| Formula | Symmetry | Case | Functional | Remark | Result |
|---|---|---|---|---|---|
| RbZn2(BO3)Cl2 | R32 | interstitial H, in the growth that favours it most | r²SCAN with HSE06 band edges | - | defect formation energy at the valence band maximum (q = +1) -1.51 eV; defect formation energy at the valence band maximum (q = 0) 2.93 eV; defect formation energy at the valence band maximum (q = -1) 5.94 eV |
| ZnSc₂O₄ spinel | - | Zr_Sc defect, in the growth that favours it most | r²SCAN with HSE06 band edges | further charges may be stable | defect formation energy at the valence band maximum (q = +1) -2.93 eV |
| monoclinic Cu₆Zn₃Sn₃Se₄S₈ | Cm | V_Cu defect, site 4b at 0.16 0.25 0.33, in the growth that favours it most | r²SCAN with HSE06 band edges | - | defect formation energy at the valence band maximum (q = 0) 0.84 eV; defect formation energy at the valence band maximum (q = -1) 0.89 eV |
| monoclinic ordered AgAlTe₁.₅S₀.₅ | C2 | Mg_Al defect, in the growth that favours it most | r²SCAN+rVV10 with HSE06 band edges | - | defect formation energy at the valence band maximum (q = 0) 1.51 eV; defect formation energy at the valence band maximum (q = -1) 1.59 eV |
| orthorhombic CsAsSe₂ | Pbca | Br_Se defect, site 8c at 0.14 0.03 0.42, in the growth that favours it most | r²SCAN+rVV10 with HSE06 band edges | - | defect formation energy at the valence band maximum (q = +1) 0.62 eV; defect formation energy at the valence band maximum (q = 0) 1.41 eV; defect formation energy at the valence band maximum (q = -1) 2.65 eV |
| stannite Cu₂HgSnS₄ | - | Cu_Hg defect, in the growth that favours it most | r²SCAN with HSE06 band edges | - | defect formation energy at the valence band maximum (q = 0) 0.68 eV; defect formation energy at the valence band maximum (q = -1) 0.71 eV |
| hexagonal ordered W₀.₅Mo₀.₅Se₂ | P6̄m2 | Re_Mo defect, in the growth that favours it most | r²SCAN+rVV10 with HSE06 band edges | - | defect formation energy at the valence band maximum (q = +1) 0.03 eV; defect formation energy at the valence band maximum (q = 0) 0.94 eV; defect formation energy at the valence band maximum (q = -1) 2.71 eV |
| Mg2TeSe | I-42d | interstitial Mg, in the growth that favours it most | r²SCAN+rVV10 with HSE06 band edges | - | defect formation energy at the valence band maximum (q = +2) -2.68 eV |